First-principles data

Formula  Symmetry  Case  Theory  Remark  Result
Sc4Ru2CuGa  R-3m  -  r2SCAN  -  states at the Fermi level per eV per atom of its element (Sc 3d) 0.46; states at the Fermi level per eV per atom of its element (Ru 4d) 0.40; states at the Fermi level per eV per atom of its element (Cu 3d) 0.19; states at the Fermi level per eV per atom of its element (Ga 4s) 0.060; states at the Fermi level per eV per atom of its element (Ga 4p) 0.55
O6TaTi2  C2/m  -  r2SCAN+U shifted to the HSE06 gap  -  calculated onset above band gap 0.06 eV; onset of direct absorption at 10 per μm 1.76 eV; direct absorption at 589 nm 23 per μm; efficiency of an ideal solar cell 0.5 μm thick by direct absorption 30.5 %
Al4Cu2Ir  Cmmm  under an applied pressure of 1.5 GPa  PET-OMAD-S (machine-learned potential)  -  volume 14.1 Å³ per atom
CaZn7O8  P3m1  holes  r2SCAN + spin-orbit coupling  -  highest power factor over relaxation time (300 K) 16 ×10¹⁰ W/(m K² s); highest power factor over relaxation time (600 K) 34 ×10¹⁰ W/(m K² s); highest power factor over relaxation time (900 K) 41 ×10¹⁰ W/(m K² s)
AuBaMg11  C2/m  -  r2SCAN  -  elastic constant (C44) 39.1 GPa; elastic constant (C55) 18.2 GPa; elastic constant (C66) 14.1 GPa; elastic constant (C15) -0.7 GPa; elastic constant (C25) -8.7 GPa; elastic constant (C35) 2.5 GPa
cubic O3PbTi  Pm-3m  n-type conduction  HSE06 + spin-orbit coupling  -  Seebeck coefficient at 900 K (doping 1e+18 per cm³) -777 μV/K; Seebeck coefficient at 900 K (doping 1e+19 per cm³) -579 μV/K; Seebeck coefficient at 900 K (doping 1e+20 per cm³) -381 μV/K; Seebeck coefficient at 900 K (doping 1e+21 per cm³) -184 μV/K
Pd(001) on Ta3N5(011) (pseudobrookite structure)  -  -  r2SCAN+rVV10  this method failed its lab check  work of separation 2.12 J/m²; work of adhesion (at most twice the metal's surface energy) 2.12 J/m²; contact angle 89 degrees
ordered GaSb0.125As0.875  F-43m  -  r2SCAN  -  largest shear thickness coupling k2 1.0 %; largest clamped film e31f 0.27 C/m²; largest harvesting figure 0.6 GPa
AlCuSr2  R3m  -  r2SCAN+rVV10  -  exfoliation energy 36.7 meV/Å²; exfoliation energy 154 meV/atom; layer states at Fermi level 0.50 per eV per atom; layer work function 2.59 eV; layer thickness between outermost nuclei 3.96 Å
In0.8125Al0.1875As/In0.875Ga0.125As0.0625P0.9375 interface grown on InP(001)  -  -  HSE06 + spin-orbit coupling  -  electron barrier from the first layer into the second 0.184 eV; hole barrier from the first layer into the second 0.353 eV; calculated first layer's gap 0.751 eV; calculated second layer's gap 1.289 eV
low quartz (O2Si)  -  silicon-site boron next to silicon-site gallium (B_Si–Ga_Si)  HSE06  the host may rearrange around B_Si–Ga_Si(0)  net spin moment (charge 0) 0 μB
(10-10)-oriented Ag2BaCaSb2 surface  P-3m1  top layer AgSb, then BaCa  r2SCAN+rVV10  -  surface energy 1.00 J/m²
Br6Li2W  R-3  -  r2SCAN+U+rVV10  -  energy above hull 0.0 meV/atom; density 4.87 g/cm³
(001)-oriented AlO4V2 surface  I4_1/amd  top layer Al, then V2O4  r2SCAN  -  work function 4.90 eV
Mg6O7Zn  R-3m  under an applied pressure of 8 GPa  PET-OMat-S (machine-learned potential)  -  volume 9.3 Å³ per atom
LiGaCl4  P21/c  electrons  HSE06 + spin-orbit coupling  -  highest power factor over relaxation time (300 K) 3.2 ×10¹⁰ W/(m K² s); highest power factor over relaxation time (600 K) 8.1 ×10¹⁰ W/(m K² s); highest power factor over relaxation time (900 K) 13 ×10¹⁰ W/(m K² s)
a-SiO2-BaO (molar ratio 64:36)  -  -  r2SCAN+rVV10  a learned potential made the glass  density 3.77 g/cm³
AlIrO6Ru  P-31c  -  r2SCAN  -  states at the Fermi level per eV per atom of its element (Al 3p) 0.018; states at the Fermi level per eV per atom of its element (Ru 4d) 0.73; states at the Fermi level per eV per atom of its element (Ir 5d) 1.31; states at the Fermi level per eV per atom of its element (O 2p) 0.25
Rb2KMn2F7  I4/mmm  -  HSE06  -  sizes of the largest moments within atomic spheres (Mn) 4.25 μB
Li5Pt2Si  P-4m2  -  r2SCAN  -  volume 13.3 Å³ per atom
Au3CaIn3Y2  Amm2  -  r2SCAN  -  reflectance (450 nm) 50 %; reflectance (550 nm) 57 %; reflectance (633 nm) 60 %; reflectance (650 nm) 60 %
HgSnBi2  I-42d  -  r2SCAN+rVV10  -  formation energy 0.14 eV per atom
AgCu2SeTe  P2_1/m  -  r2SCAN  -  electrons per atom (filled shells, Ag 4d) 9.8; band centre from the Fermi level (filled shells, Ag 4d) -4.47 eV; electrons per atom (filled shells, Cu 3d) 9.7; band centre from the Fermi level (filled shells, Cu 3d) -2.70 eV; electrons per atom (filled shells, Te 5s) 1.9; band centre from the Fermi level (filled shells, Te 5s) -11.74 eV
AgBC4N4  P-43m  -  r2SCAN+D3(BJ)-ATM  -  lowest optical phonon at the zone centre (negative if imaginary) 27.55 cm⁻¹; mean electronic relative permittivity 2.459; long-wavelength refractive index (mean over directions) 1.568; birefringence (extraordinary less ordinary index) 0.000
IrRuScSi  F-43m  -  r2SCAN  -  volume 14.2 Å³ per atom
CuLa2O6Zr  P2_1/m  -  r2SCAN+U  -  largest spin moment within a sphere 0.63 μB; mean spin splitting in the top 1 eV of filled states 0.013 eV; mean spin splitting in the bottom 1 eV of empty states 0.004 eV; best other order less best altermagnet -0.1 meV per magnetic atom
Nb3CrAl2Si2  P3m1  -  PET-OMat-S (machine-learned potential)  -  formation energy -0.05 eV per atom
CdHg2O6Se  P-1  -  r2SCAN  -  electron Frohlich coupling 2.09; electron polaron binding 70 meV; electron polaron mass 0.61 m_e; hole Frohlich coupling 5.25; hole polaron binding 185 meV; mean longitudinal polar phonon 33 meV
Al2BaO4  P2_12_12_1  -  r2SCAN  -  spontaneous polarisation 0.0 μC/cm²
Zr6CO  R32  -  r2SCAN  -  plasma frequency 1.64 eV; rms Fermi velocity 1.44 ×10⁵ m/s; resistivity times mean free path 30.8 ×10⁻¹⁶ Ω m²; lowest plasma frequency 1.53 eV; highest plasma frequency 1.69 eV; resistivity times mean free path along best axis 28.4 ×10⁻¹⁶ Ω m²
Pt8Re  I4/mmm  -  r2SCAN+SOC  -  density of states within about 0.2 eV of the Fermi level 1.104 states/eV per atom
Ca2O7V2  C2/m  oxygen-site nitrogen (N_O), Wyckoff site 2c, atomic coordinates 0, 0, 0.5  r2SCAN with HSE06 band edges  -  transition level below conduction band (+3/+2) 3.95 eV